Simulation summary

## TaRuAu in I4mm, tetragonal
PET-OMAD-S (machine-learned potential) results
volume of the unit cell (Z = 2): 96.24 Å³

## Al$_{6}$As$_{5}$Sb in P-4m2, tetragonal
PBEsol results
volume of the unit cell: 285.9 Å³
number of formula units Z: 1

## Li$_{2}$TaSbO$_{6}$ in P4/m, tetragonal
RPBE results
volume of the unit cell: 117.3 Å³
number of formula units Z: 1

## BaSrAg$_{2}$P$_{2}$ in P-3m1, trigonal
PBEsol+SOC results
volume of the unit cell (6 atoms): 142.3 Å³
volume per atom: 23.71 Å³

## TaPt$_{2}$Si$_{3}$ in Pmc2$_{1}$, orthorhombic
LDA results
volume of the unit cell: 178.8 Å³
number of formula units Z: 2
volume per atom: 14.90 Å³

## RbBeAmF$_{6}$ in P2$_{1}$/m, monoclinic
r2SCAN results
volume of the unit cell: 265.5 Å³
number of formula units Z: 2

## Al3P2As in I-4m2
LDA results
volume of the unit cell (12 atoms): 249.0 Å³

## FeTi$_{2}$S$_{4}$ in C2/m, monoclinic
SevenNet-0 (machine-learned potential) results
volume of the unit cell: 220.0 Å³
number of atoms in the cell: 14
volume per atom: 15.71 Å³

## Pd$_{26}$Al$_{27}$ in Pm-3m, cubic
r2SCAN results
volume of the unit cell (53 atoms): 761.1 Å³

## TaCO$_{4}$ in P1, triclinic
r²SCAN+rVV10 results
volume of the unit cell (Z = 12): 1029 Å³

## Cs$_{2}$Nb$_{3}$Tc$_{3}$S$_{6}$ in Pm, monoclinic
r²SCAN+rVV10 results
volume of the unit cell (Z = 1): 331.4 Å³
volume per atom: 23.67 Å³

## Rh$_{3}$P$_{2}$ in P-4m2, tetragonal
r2SCAN results
volume of the unit cell: 69.40 Å³
number of formula units Z: 1
volume per atom: 13.88 Å³

## HfPtSSe$_{3}$ in P3m1, trigonal
PBE+D3(BJ) results
volume of the unit cell: 131.9 Å³
number of formula units Z: 1

## AlSbSe$_{2}$Te in P3m1, trigonal
vdW-DF3-opt2 results
volume of the unit cell: 128.8 Å³
number of formula units Z: 1

## Sb$_{2}$SSe$_{2}$ in Cm, monoclinic
r²SCAN+D3(BJ)+SOC results
volume of the unit cell (Z = 2): 261.0 Å³

## KNaIn$_{2}$I$_{4}$ in P2/m, monoclinic
LDA results
volume of the unit cell (8 atoms): 296.6 Å³

## Ga$_{2}$YB$_{2}$N$_{5}$ in R3m, rhombohedral
PBEsol results
volume of the unit cell (hexagonal axes, 30 atoms): 305.1 Å³

## Li$_{2}$Zn in P6/mmm, hexagonal
WC results
volume of the unit cell: 43.40 Å³
number of atoms in the cell: 3
volume per atom: 14.47 Å³

## TiMnFePt in F-43m
PET-OMat-S (machine-learned potential) results
volume of the unit cell: 224.2 Å³
number of formula units Z: 4
volume per atom: 14.01 Å³

## Be$_{2}$AlNi$_{3}$ in P-3m1, trigonal
PBEsol results
volume of the unit cell: 59.18 Å³
number of formula units Z: 1
volume per atom: 9.864 Å³

## CuGaSTe in I2$_{1}$2$_{1}$2$_{1}$, orthorhombic
LDA results
volume of the unit cell: 350.4 Å³
number of formula units Z: 4
volume per atom: 21.90 Å³

## ZrCu$_{5}$P in P4/mmm, tetragonal
r2SCAN results
volume of the unit cell: 99.90 Å³
number of atoms in the cell: 7

## Cu2FeF6 in P21/c
r²SCAN+U results
volume of the unit cell: 210.6 Å³
number of formula units Z: 2

## Zn6S3Se2Te in R3m
Stillinger-Weber (force field) results
volume of the unit cell (hexagonal axes, Z = 3): 809.5 Å³

## ZnIn$_{2}$SnO$_{6}$ in R3, rhombohedral
r2SCAN results
volume of the unit cell (hexagonal axes): 361.5 Å³
number of formula units Z: 3
volume per atom: 12.05 Å³

## NaScO$_{2}$ in I-42d, tetragonal
HISS results
volume of the unit cell: 242.3 Å³
number of formula units Z: 4

## BaCuAs in I4$_{1}$md, tetragonal
PET-OMat-S+D3(BJ) (machine-learned potential) results
volume of the unit cell: 292.1 Å³
number of formula units Z: 4

## CsNa$_{2}$BN$_{2}$ in I4/mmm, tetragonal
LDA results
volume of the unit cell: 187.4 Å³
number of atoms in the cell: 12

## Sc$_{3}$RhSi$_{3}$ in Pnma, orthorhombic
r2SCAN results
volume of the unit cell (Z = 4): 478.2 Å³

## In$_{3}$GaSe$_{2}$S$_{2}$ in P3m1, trigonal
PET-OMAD-S+D3(BJ) (machine-learned potential) results
volume of the unit cell (8 atoms): 199.4 Å³
volume per atom: 24.92 Å³

## Pt3Cu2Au in P-3m1
r2SCAN results
volume of the unit cell (6 atoms): 87.30 Å³

## A15 V$_{3}$Sn in Pm-3n, cubic
BEEF-vdW results
volume of the unit cell (Z = 2): 122.6 Å³
volume per atom: 15.32 Å³